- monoclinic HfO2 (space group #14), hydrogen–vacancy complex (H_i–V_O): hybrid DFT (HSE06) complex binding energy (Fermi level at the host's own trapped hole's level, energy released on pairing) -0.24 eV, complex binding energy (n-type limit, E_F = E_c, energy released on pairing) 0.59 eV